Calculations on a freestanding sheet of cadmium(II) chloride [R-3m] (2-layer-thick film) with PET-MAD-S 1.6+D3(BJ) (machine-learned potential) yield a cleavage energy of 0.23 J/m².
With PBE+D3(BJ), we obtain for a sheet of 4H-SnS2 [P63mc] (3 layers) a cleavage energy of 0.33 J/m².
Calculations on a sheet of Cd3ZnCl8 [C2/m] (1 layer) with MACE-MPA-0+D3(BJ) (machine-learned potential) yield a cleavage energy of 0.20 J/m².
Calculations on a freestanding sheet of BiSbTe$_3$ [P2/m] (2-layer-thick film) with PBE+D3(BJ) yield a cleavage energy of 0.45 J/m².
With r2SCAN+rVV10, we obtain for a sheet of BiTeI [P3m1] (3 layers) a cleavage energy of 0.26 J/m².
Calculations on a freestanding sheet of α-germanium monoselenide [Pnma] (2-layer-thick film) with rev-vdW-DF2 (remark: doubtful) yield a cleavage energy of 0.47 J/m².
Calculations on a freestanding sheet of Sb$_2$SeTe$_2$ [R3m] (3-layer-thick film) with SevenNet-0+D3(BJ) (machine-learned potential) yield a cleavage energy of 0.48 J/m².
Calculations on a sheet of MoReS4 [Pmma] (1 layer) with PBE+D3(BJ) yield a cleavage energy of 0.58 J/m².